Computed values

Q: What does r2SCAN meta-GGA give for monoclinic BiZn<sub>2</sub>Sb<sub>3</sub> (space group P2<sub>1</sub>/c)?
A: The volume of the conventional unit cell is 769.4 Å³, the number of atoms in the cell is 24 and the volume per atom is 32.06 Å³.

Q: What does r2SCAN meta-GGA give for cubic IrAsTe (space group P2<sub>1</sub>3)?
A: The cell volume (12 atoms) is 238.6 Å³ and the volume per atom is 19.88 Å³.

Task: estimate the r2SCAN meta-GGA result for Sr2ZnO3 (space group Pnma).
Answer: volume of the conventional unit cell 354.5 Å³ and number of formula units Z 4

Q: What does r2SCAN meta-GGA give for monoclinic Pd<sub>3</sub>NiIr<sub>4</sub>Ge<sub>3</sub>Si<sub>5</sub> (space group Pm)?
A: The unit cell volume is 235.0 Å³ and the number of formula units Z is 1.

Task: estimate the vdW-DF-cx result for hexagonal Na<sub>3</sub>Sb (space group P6<sub>3</sub>/mmc).
Answer: unit cell volume (Z = 2) 239.5 Å³

Task: estimate the GGA-PBE result for tetragonal AlSb (space group P4/mmm).
Answer: unit cell volume 45.22 Å³ and number of formula units Z 1

Q: What does PBE+D3 give for hexagonal SrNaP (space group P-62m)?
A: The volume of the conventional unit cell is 227.4 Å³, the number of formula units Z is 3 and the volume per atom is 25.27 Å³.

Q: What does B3LYP give for tetragonal Ga<sub>3</sub>Nb<sub>5</sub> (space group I4/mcm)?
A: The volume of the unit cell (32 atoms) is 552.3 Å³.

Q: What does EAM (force field) give for MoAl5 (space group R-3c) (remark: doubtful: it relaxed to a cell whose proportions differ from the given one's by over 8%)?
A: The conventional cell volume (hexagonal axes) is 613.4 Å³ and the number of atoms in the cell is 36.

Q: What does r2SCAN meta-GGA give for Mg15Ti2O14NF4 (space group P-3m1)?
A: The unit-cell volume (36 atoms) is 352.4 Å³.

Task: estimate the GGA-PBE result for orthorhombic Te (space group Pmma) (remark: doubtful: it relaxed to a cell whose proportions differ from the given one's by over 8%).
Answer: unit cell volume (4 atoms) 132.7 Å³ and volume per atom 33.17 Å³

Task: estimate the PET-OMat-S (machine-learned potential) result for Cu3PS3 (space group R3c).
Answer: unit-cell volume (hexagonal axes, Z = 6) 743.6 Å³

Task: estimate the vdW-DF-cx result for B2 LaMg (space group Pm-3m).
Answer: cell volume V (2 atoms) 60.10 Å³

Q: What does r2SCAN+D3(BJ)-ATM give for tetragonal GaK<sub>2</sub>F<sub>5</sub> (space group P4/mmm)?
A: The conventional cell volume is 132.5 Å³ and the number of atoms in the cell is 8.

Q: What does GGA-PBE give for phenacite-type Ge<sub>3</sub>N<sub>4</sub>?
A: The conventional cell volume (14 atoms) is 180.0 Å³.

Q: What does r2SCAN meta-GGA give for orthorhombic Zn<sub>2</sub>Mn<sub>2</sub>KAs<sub>3</sub> (space group Pmma)?
A: The volume of the unit cell is 350.2 Å³, the number of atoms in the cell is 16 and the volume per atom is 21.89 Å³.